With HSE06 hybrid DFT, we obtain for Mg3IrAu2 (space group P4/mmm) a frequency of the lowest Γ-point optical mode (negative values denote imaginary frequencies) of 58.61 1/cm.
Calculations on Ba2CaH6 (space group Fm-3m) with PET-OMAD-S+D3(BJ) (machine-learned potential) yield a frequency of the lowest Γ-point optical mode (negative values denote imaginary frequencies) of -151.1 1/cm.
Calculations on PdAu2Zn (space group I-4m2) with r2SCAN meta-GGA yield a frequency of the lowest Γ-point optical mode (negative values denote imaginary frequencies) of 92.85 1/cm, a 300 K lattice-scattering resistivity in the basal plane of 6.945 μΩ cm, a phonon resistivity ρph parallel to c at T = 300 K of 3.332 μΩ cm, an e-ph coupling constant of 0.228 and a mean free path le of conduction electrons at 300 K of 22.35 nm.
Calculations on Tl3ClBr2 (space group P-3m1) with DFT (PBEsol) yield a frequency of the lowest Γ-point optical mode (negative values denote imaginary frequencies) of 28.99 1/cm, a ⟨ε∞⟩ of 5.141 and a direction-averaged n(0) of 2.267.
With HSE06 hybrid DFT, we obtain for ScZr2N3 (space group P-3m1) a frequency of the lowest Γ-point optical mode (negative values denote imaginary frequencies) of 150.4 1/cm.
Calculations on GeBi2SeTe3 (space group R3m) ((11-20) plane strained biaxially by +3.6%, remaining dimensions unchanged) with GFN1-xTB (tight binding) yield a frequency of the lowest Γ-point optical mode (negative values denote imaginary frequencies) of 16.19 1/cm.
Calculations on InGa5BN7 (space group R3m) with r2SCAN meta-GGA yield a frequency of the lowest Γ-point optical mode (negative values denote imaginary frequencies) of 27.47 1/cm.
With DFT (PBEsol), we obtain for LaRu2BGe2 (space group P4/mmm) a frequency of the lowest Γ-point optical mode (negative values denote imaginary frequencies) of 104.5 1/cm, a 300 K lattice-scattering resistivity in the basal plane of 49.02 μΩ cm, a phonon resistivity ρph parallel to c at T = 300 K of 23.17 μΩ cm, an e-ph coupling constant of 0.549 and a mean free path le of conduction electrons at 300 K of 4.784 nm.
Calculations on MgGa2SiN4 (space group I-42m) with r2SCAN meta-GGA yield a frequency of the lowest Γ-point optical mode (negative values denote imaginary frequencies) of 212.5 1/cm, a mean phonon thermal conductivity κph at a temperature of 300 K of 84.73 W/mK, a lattice thermal conductivity κ⊥ (normal to c) at 300 K of 87.26 W/mK and an isotropic average of the lattice thermal conductivity tensor at 300 K in the absence of isotopic disorder of 90.65 W/mK.
With HSE06+D3(BJ), we obtain for BaS2O6 (space group R3) a frequency of the lowest Γ-point optical mode (negative values denote imaginary frequencies) of 65.58 1/cm.
With PET-OMat-S (machine-learned potential), we obtain for CsPCl6 (space group F-43m) a frequency of the lowest Γ-point optical mode (negative values denote imaginary frequencies) of 36.86 1/cm.
Calculations on YSc2Al6 (space group P6/mmm) with DFT (PBEsol) yield a frequency of the lowest Γ-point optical mode (negative values denote imaginary frequencies) of 140.0 1/cm.
With HSE06 hybrid DFT, we obtain for rocksalt titanium(IV) carbide (under uniaxial strain of +1% in the [110] direction) a frequency of the lowest Γ-point optical mode (negative values denote imaginary frequencies) of 511.5 1/cm.
With r2SCAN meta-GGA, we obtain for Ga2Al2BAs5 (space group R3m) a frequency of the lowest Γ-point optical mode (negative values denote imaginary frequencies) of 47.96 1/cm.
Calculations on YSc2InN4 (space group Cmmm) ((001) plane strained biaxially by +1%, remaining dimensions unchanged) with DFT (PBEsol) yield a frequency of the lowest Γ-point optical mode (negative values denote imaginary frequencies) of 97.05 1/cm.
Calculations on Ba2MnH7 (space group Cm) (on the lattice of Ba2ReH7) with r2SCAN meta-GGA yield a frequency of the lowest Γ-point optical mode (negative values denote imaginary frequencies) of 33.74 1/cm.